First-principles data

Crystal & Space group & Theory & Result \\
\hline
InTe$_{2}$ & R$\bar{3}$m, rhombohedral & r2SCAN+rVV10 & cell volume V (hexagonal axes) 649.1 Å³; number of formula units Z 6; volume per atom 36.06 Å³ \\
LaBiO2I2 & P4mm & r2SCAN+D3(BJ) & cell volume 153.1 Å³; number of atoms in the cell 6 \\
ordered Na$_{0.6}$Li$_{0.4}$F & R$\bar{3}$m, rhombohedral & revPBE+D3(BJ) & unit cell volume (hexagonal axes, 30 atoms) 324.4 Å³ \\
Ti$_{3}$Ir$_{2}$CuGaAl$_{2}$ & Amm2, orthorhombic & DFT-PBEsol & volume of the unit cell 262.5 Å³; number of atoms in the cell 18 \\
Ga$_{6}$P$_{2}$As$_{3}$Sb & Cm, monoclinic & DFT-r2SCAN & volume of the unit cell 547.6 Å³; number of atoms in the cell 24 \\
KBiRu2O6 & P4/mmm & DFT-PBEsol & unit cell volume (10 atoms) 118.8 Å³ \\
Mn$_{3}$Fe$_{2}$ & R$\bar{3}$m, rhombohedral & DFT-r2SCAN & cell volume (hexagonal axes) 202.7 Å³; number of formula units Z 3 \\
HfZr3N4 & Pm-3m & SOGGA & unit cell volume (8 atoms) 92.85 Å³ \\